First-principles data

crystal	symmetry	case	method	remark	result
MoPd8	I4/mmm	-	HSE06	-	ΔEf -0.14 eV per atom
Sc3Ag2Al4	C2/m	-	r2SCAN	-	Sc 3d orbital occupancy per atom 1.9; occupied Sc 3d band centre relative to EF -1.72 eV; Ag 4d orbital occupancy per atom 9.7; occupied Ag 4d band centre relative to EF -5.57 eV; Al 3p orbital occupancy per atom 2.6; occupied Al 3p band centre relative to EF -2.78 eV
Pt2Al3	P63/mmc	under an applied pressure of 6 GPa	LAK	-	volume per atom 16.6 Å^3/atom
Ra2EuUO6	P21/c	-	HSE06	-	computed E_gap 1.57 eV
ScTaGe	P4/nmm	-	r2SCAN	-	bare conduction-electron plasma energy Ep 3.73 eV; smallest principal Drude plasma energy ħω_p 2.42 eV; lowest-energy plasmon 17.82 eV; αs (opaque sample) 48 %; visible light transmittance of a 10 nm film 23 %; hyperbolic bandwidth 0.00 eV
RhSe2	Pnma	-	PBEsol	-	free-carrier plasma frequency 1.6 eV; root-mean-square Fermi velocity 0.25 ×10⁶ m/s; total DOS at the Fermi level (both spins) 0.31 per eV per atom; EPC constant λ 0.25; transport EPC parameter 0.24; phonon energy ħω where cumulative λtr(ω) reaches λtr/2 16 meV
C4H15N9O12	P-1	-	r2SCAN+rVV10	-	nearest-neighbour H–O distance 0.99 Å; nearest-neighbour H–N distance 1.02 Å; nearest-neighbour C–H distance 1.09 Å; nearest-neighbour O–N distance 1.24 Å; nearest-neighbour C–N distance 1.29 Å
CeRu4P12	Im-3	-	PBEsol	-	ΔEf -0.77 eV per atom
Sr2N2Cl	C2/c	-	HSE06	-	lowest optical phonon frequency at Γ (imaginary shown as negative) 86.85 cm-1
scheelite ErVO4	-	at a temperature of 600 K	r2SCAN	-	lattice thermal conductivity (kL) 3.5 W/(m·K); lattice thermal conductivity κl in the absence of isotopic disorder 3.5 W/(m·K); κL at 100 nm grain size 2.9 W/(m·K); lattice contribution to the thermal diffusivity 1.1 mm²/s; volumetric specific heat at constant volume 3.29 MJ/(m³ K); heat-capacity-weighted anharmonic linewidth (% of frequency) 3.7
Ta5Fe	P4/mmm	-	HSE12s	doubtful: it relaxed to a cell whose proportions differ from the given one's by over 8%; without LO-TO splitting	highest Γ-point phonon frequency 227 cm-1
Na3Ca(CO3)(PO4)	P21/m	-	r2SCAN	-	volume per atom 12.5 Å^3/atom